MS2 gives manganese silicon nitride in P6₃/mmc, no. 194 (remark: not the ground state) a magnetic moment per atom of 0.75 μ_B/atom. DFT-r2SCAN predicts that KPO₂NH in R3̄, no. 148 has an average K Bader charge of 0.88 e, an average P Bader charge of 3.74 e, an average O Bader charge of -1.56 e, an average N Bader charge of -1.96 e and an average H Bader charge of 0.47 e. r2SCAN+rVV10 gives ZrSnSe₃ in C2/m, no. 12 an average Zr Bader charge of 2.03 e, an average Sn Bader charge of 0.95 e and an average Se Bader charge of -0.99 e. HSE06 with spin–orbit coupling gives mobile electrons in CuAu-ordered GaAs₀.₅P₀.₅ a maximum S²σ/τ at 300 K of 19 ×10¹⁰ W/(m K² s), a maximum S²σ/τ at 600 K of 66 ×10¹⁰ W/(m K² s) and a maximum S²σ/τ at 900 K of 130 ×10¹⁰ W/(m K² s). DFT-r2SCAN gives YCoSn in Pnma an average Y Bader charge of 1.59 e, an average Co Bader charge of -0.60 e and an average Sn Bader charge of -0.99 e. HSE06 with spin–orbit coupling gives electrons in AlZrSbO6 in P42nm a S at carrier concentration 1e+18 cm⁻³ and T = 600 K of -595 uV/K, a S at carrier concentration 1e+19 cm⁻³ and T = 600 K of -398 uV/K, a S at carrier concentration 1e+20 cm⁻³ and T = 600 K of -211 uV/K and a S at carrier concentration 1e+21 cm⁻³ and T = 600 K of -84 uV/K. DFT-r2SCAN gives SiO₂/Si(111):C_Si, interface site, graded model (1.95×10¹⁴ per cm²) (remark: an idealized interface; this method failed its lab check) an E_seg (from bulk Si) of -0.39 eV and a dopant-induced potential step at the SiO₂/Si interface (positive when SiO₂ bands rise relative to Si) of -0.05 eV. r2SCAN+rVV10 gives Sc₂TiSnO₆ in Ibca, no. 73 a density of 4.70 g/cm³, an E_compound − E_competing phases of 218 meV per atom and a cohesive energy Ec of 6.44 eV atom⁻¹. DFT-r2SCAN predicts that Ba₂Rh₅Sb₄ in Fmmm, no. 69 has a barium electric field gradient (Vzz) of 8.11 ×10²¹ V/m², an EFG asymmetry parameter η at the Ba site of 0.69, a Ba quadrupolar coupling constant CQ (absolute value) of 46.3 MHz, a highest Ba NQR frequency of 24.9 MHz, an antimony electric field gradient (Vzz) of -15.2 ×10²¹ V/m² and an EFG asymmetry parameter η at the Sb site of 0.47. r2SCAN+U predicts that SrCaCoF₇ in Pnma, no. 62 (at 300 K) has a cutoff frequency for 50% of the phonon heat transport of 68 cm^-1 and a cutoff frequency for 90% of the phonon heat transport of 316 cm^-1. DFT-r2SCAN gives a (1 0 0)-oriented Co₂₀Al₃B₆ surface in Fm3̄m, no. 225 (half a plane of Al termination above B) an Al surface-atom displacement along the outward normal, referenced to the slab center of -0.28 Å. r2SCAN+U predicts that MnTe2O5 in Pbcn has a distance between the nearest tellurium and oxygen atoms of 1.86 Å and a distance between the nearest manganese and oxygen atoms of 2.16 Å. r2SCAN+U predicts that CrWF₆ in R3̄, no. 148 has an average Cr Bader charge of 2.09 e, an average W Bader charge of 2.29 e and an average F Bader charge of -0.73 e. DFT-r2SCAN predicts that LaRhCu4 in Cmmm has a reflectance at 450 nm of 59 %, a reflectance at 550 nm of 65 %, a reflectance at 633 nm of 65 % and a reflectance at 650 nm of 65 %. r2SCAN+rVV10 shifted to the HSE06 gap predicts that Rb₂VSe₂S in C2/m, no. 12 has a calculated onset energy in excess of the band gap Eg of 0.17 eV, a direct absorption edge (α = 10 μm⁻¹) of 3.19 eV, an α_direct at λ = 589 nm of 0.00 per μm and an ideal solar cell efficiency η (thickness L = 0.5 μm, direct absorption) of 13.2 %. SevenNet-0 (machine-learned potential) gives Hf4CN3 in P4/mmm a lowest zone-center optical phonon frequency (negative if imaginary) of 69.35 cm^-1. DFT-r2SCAN gives ordered Sn₀.₅Si₀.₅N in Ima2, no. 46 a volume per atom of 12.6 Å3/atom. r2SCAN+U+rVV10 gives Cs₂MnGeCl₆ in Fm3̄m, no. 225 an average Cs Bader charge of 0.88 e, an average Mn Bader charge of 1.46 e, an average Ge Bader charge of 1.20 e and an average Cl Bader charge of -0.74 e. r2SCAN+rVV10 predicts that CuI₃ in P2/c, no. 13 has an interlayer sliding barrier of 3.90 meV Å⁻². DFT-r2SCAN gives CdGa₄As₄S in R3m, no. 160 a calculated minimum vertical gap between the valence and conduction bands of 0.87 eV. r2SCAN+rVV10 gives Rb₃Ag₂SnCl₉ in P3̄m1, no. 164 an Ag 4d PDOS at EF (states/eV/Ag atom) of 0.17, a Sn 5s PDOS at EF (states/eV/Sn atom) of 0.014, a Sn 5p PDOS at EF (states/eV/Sn atom) of 0.004 and a Cl 3p PDOS at EF (states/eV/Cl atom) of 0.051. DFT-r2SCAN gives Ti₂CrIr₂PdAl₂ in P4̄m2, no. 115 a density of states at the Fermi level with spin-orbit coupling of 0.44 per eV per atom. PBE0 predicts that the (C(O) + V(O)) complex in monoclinic zirconia in P2₁/c, no. 14 (remark: C_O–v_O(+8) is lower with its parts further apart; the host may rearrange around C_O–v_O(+8); C_O–v_O(+8) may not be converged; C_O–v_O(+6) may not be converged) has a (8+/6+) level relative to the valence band maximum of 1.85 eV. DFT-r2SCAN gives Sc₆Ge₂SbS₃ in C2/m, no. 12 a volume per atom of 20.2 Å3/atom. DFT-r2SCAN predicts that the (10-1) surface of Pr4Sb3Se in P2/c has a r2SCAN molecular adsorption energy of NH₃ of -0.92 eV. DFT-r2SCAN predicts that Ni₂PtSi in Fmmm, no. 69 has a shear modulus of 81.2 GPa, a modulus of elasticity of 218 GPa, a negative ratio of transverse to axial strain of 0.34, a density of 11.9 g/cm³, an inverse volume compressibility of 229 GPa and an A^U of 0.33. DFT-PBEsol predicts that CuAu-I-type MnPd has a density of states N(E) averaged over approximately EF ± 0.4 eV of 0.519 states/eV per atom and a maximum site-projected spin moment of 3.657 μB. Measurements on MnPd (CuAuI type, P4/mmm) find an ordered moment of 4.4 μB (for Mn, 298 K, neutron diffraction). r2SCAN+rVV10 gives DyH₂ (111) [Fm3̄m] on top of SrO (100) [Fm3̄m] (remark: this method failed a lab check: work of separation) a work per unit area to separate the interface into two free surfaces of 0.501 J m-2. r2SCAN+rVV10 predicts that I4/mcm CuAl2(101) on P63mc ZnS(10-10) [4H polytype] (remark: this method failed a lab check: work of separation) has a work per unit area to separate the interface into two free surfaces of 1.04 J m-2. r2SCAN with spin–orbit coupling gives mobile electrons in hydroxylborite (Mg₃(BO₃)(OH)₃) a S at carrier concentration 1e+18 cm⁻³ and T = 600 K of -555 uV/K, a S at carrier concentration 1e+19 cm⁻³ and T = 600 K of -358 uV/K, a S at carrier concentration 1e+20 cm⁻³ and T = 600 K of -173 uV/K and a S at carrier concentration 1e+21 cm⁻³ and T = 600 K of -44 uV/K. DFT-r2SCAN predicts that LuMn₂Ge₂ in I4/mmm, no. 139 has a real part of the dielectric constant at a wavelength of 633 nm of 3.8 and an ε″(633 nm) of 16. DFT-r2SCAN predicts that Ba(ClO₄)₂·3H₂O in P6₃/m, no. 176 has a per-atom electron population of the occupied O(2p) states of 4.8 and an O 2p-band center vs. VBM (occupied states) of -2.78 eV.